DFT results

| Compound | Space group | Theory | Remark | Result |
|---|---|---|---|---|
| K2FeO4 | Pnma | r2SCAN+U | - | magnetic moment per formula unit 0.00 μB |
| titanium nitride Ti3N2 | Pnma | r2SCAN | - | net moment per formula unit 0.00 μB |
| TiPTe3 | R-3 | PBE+D3(BJ) | another spin order may be lower | net magnetic moment 0.97 μB per formula unit |
| Sc8Co2Bi intermetallic | C2/m | r2SCAN | - | net magnetic moment per formula unit 0.00 μB |
| lithium magnesium tin telluride Li2MgSnTe4 | I-4 | r2SCAN+rVV10 | - | magnetic moment 0.00 μB/formula unit |
| gallium hafnium nitride GaHfN2 | R-3m | r2SCAN | - | net moment 0.00 μB per formula unit |
| dysprosium manganese oxide DyMn4O8 | Cm | r2SCAN | 4f moments left out | magnetic moment per formula unit 3.00 μB |
| NpCuSbO | P4/nmm | OFR2 | another spin order may be lower | magnetic moment 3.27 μB/formula unit |
| AcAm3N4 | Cmmm | r2SCAN | - | magnetic moment 18.0 μB per formula unit |
| bismuth bromide | Cmc2_1 | r2SCAN+D4 | - | net moment 0.00 μB per formula unit |
| rubidium iron arsenide RbFe2As2 | I4/mmm | PBEsol | the magnetic order is undecided | total spin moment per formula unit 0.00 μB |
| thallium hafnium nitride Tl2Hf5N3 | R-3m | r2SCAN | - | total spin moment per formula unit 0.00 μB |
| CuPdSe2 | Pmna | r2SCAN+rVV10 | - | net moment 0.00 μB/formula unit |
| barium bismuth tin sulfide BaBi2SnS6 | C2/c | r2SCAN | - | total spin moment per formula unit 0.00 μB |
| SrTh2B2O8 | R-3m | r2SCAN+rVV10 | - | total spin moment 0.00 μB/formula unit |
| cesium molybdenum rhenium oxide Cs4Mo3Re2O18 | C2/c | r2SCAN | - | magnetic moment 0.00 μB per formula unit |
| PbMo4Re2Se8 | P-1 | r2SCAN+rVV10 | - | total magnetic moment 0.00 μB/formula unit |
| holmium scandium oxide Ho3ScO6 | R-3 | PBE | 4f moments left out | magnetic moment per formula unit 0.00 μB |
| FeCo4Ga3 intermetallic | P4/mmm | r2SCAN | - | net moment per formula unit 0.00 μB |
| copper chromium disulfide | R3m | PBEsol | other calculations of this phase find no net moment | magnetic moment 3.0 μB per formula unit |
| scandium titanium oxide ScTi3O6 | I2_13 | r2SCAN+U | - | magnetic moment per formula unit 3.0 μB |
| InMnAu2 intermetallic | Fm-3m | PBEsol | - | total spin moment 3.96 μB/formula unit |
| lanthanum gadolinium aluminum oxide La4Gd12Al16O47 | Pm | r2SCAN | - | net moment 0.00 μB per formula unit |
| Cu2CdSiS4 | C2/m | r2SCAN+rVV10 | - | magnetic moment 0.00 μB/formula unit |
| Pd12O6BrCl11 | C2 | r2SCAN | - | net magnetic moment 0.00 μB per formula unit |
| lutetium copper oxide Lu2CuO4 | I4/mmm | r2SCAN | - | total magnetic moment 0.00 μB per formula unit |
| barium manganese arsenide | I4/mmm | r2SCAN+rVV10 | - | magnetic moment per formula unit 0.00 μB |
| HoZnIn intermetallic | P6_3/mmc | r2SCAN | 4f moments left out | net moment 0.00 μB/formula unit |
| Ba2CuSbI2 | R3m | r2SCAN+rVV10 | - | magnetic moment per formula unit 0.00 μB |
| L12 FeNi3 | - | AM05 | - | net moment 4.71 μB per formula unit |
| yttrium copper selenide YCuSe2 | P2_1/c | HSEsol | - | net moment 0.00 μB/formula unit |
| NiCr3Ru4(BO3)8 | P1 | r2SCAN | the magnetic order is undecided | net magnetic moment per formula unit 3.97 μB |